Simulation summary

| crystal | space group | functional | remark | result |
|---|---|---|---|---|
| BAlAs2 | P-4m2 | DFT (PBEsol) | - | conventional cell volume (Z = 1) 72.16 Å³ |
| LaScS2 | P4/mmm | r2SCAN+rVV10 | - | unit-cell volume 88.19 Å³; number of formula units Z 1 |
| Zr2FeCu3 | R-3m | PET-OMat-S (machine-learned potential) | - | unit-cell volume (hexagonal axes, Z = 3) 266.1 Å³ |
| NaLaTc2O6 | Pmc2_1 | DFT (r2SCAN) | - | unit-cell volume 240.4 Å³; number of atoms in the cell 20 |
| V6AlGe | P4/mmm | DFT (r2SCAN) | - | unit cell volume 111.2 Å³; number of atoms in the cell 8 |
| NbSnAs | P4/nmm | DFT (r2SCAN) | - | unit-cell volume 119.7 Å³; number of atoms in the cell 6 |
| BaCoSiO6 | P312 | DFT-LDA | not the ground state; doubtful | unit cell volume (9 atoms) 111.5 Å³ |
| zinc telluride (ZnTe) | P4_2/mnm | DFT (PBEsol) | - | unit cell volume (Z = 4) 234.5 Å³ |
| Cs2Ga2Te5 | C2/c | r2SCAN+rVV10 | - | unit-cell volume (Z = 4) 1453 Å³; volume per atom 40.36 Å³ |
| rock salt niobium carbide | - | DFT (r2SCAN) | - | volume of the unit cell 91.56 Å³; number of atoms in the cell 8 |
| Mg2CoO4 | P4_122 | hybrid DFT (HSE06) | - | volume of the unit cell 278.3 Å³; number of formula units Z 4 |
| Li2SiSO6 | R3 | MS2 | - | unit cell volume (hexagonal axes) 253.7 Å³; number of atoms in the cell 30 |
| spinel magnesium gallate | Fd-3m | PW91 | - | unit cell volume 603.3 Å³; number of atoms in the cell 56 |
| PbH4 | C2/c | rev-vdW-DF2 | - | unit cell volume 316.8 Å³; number of formula units Z 4; volume per atom 15.84 Å³ |
| TiMo3 | Fm-3m | DFT (r2SCAN) | - | cell volume V (Z = 4) 249.7 Å³ |
| ZrNbFe2P2 | Pmn2_1 | PET-OMat-S (machine-learned potential) | - | cell volume (Z = 2) 160.5 Å³ |
| YMg2 | P6/mmm | DFT (PBEsol) | - | conventional cell volume (Z = 1) 76.03 Å³ |
| spinel magnesium chromite | - | DFT (r2SCAN) | - | volume of the unit cell (Z = 8) 578.5 Å³ |
| ZnAs2F12 | P-1 | HSE06+D3 | - | unit cell volume 189.5 Å³; number of formula units Z 1 |
| Zr6NiIn2 | P-62m | GAM | - | conventional cell volume 198.1 Å³; number of formula units Z 1 |
| InAl3Sb4 | Cm | DFT (PBEsol) | - | volume of the conventional unit cell (16 atoms) 488.7 Å³ |
| Ag3Zn3Ga2 | C2/m | DFT (r2SCAN) | - | volume of the conventional unit cell 259.6 Å³; number of atoms in the cell 16; volume per atom 16.23 Å³ |
| LaScCu2O2Te2 | P4mm | DFT (PBEsol) | - | volume of the unit cell 144.5 Å³; number of atoms in the cell 8 |
| AgZn2GaO4 | C2 | DFT (r2SCAN) | - | unit cell volume (Z = 2) 203.0 Å³ |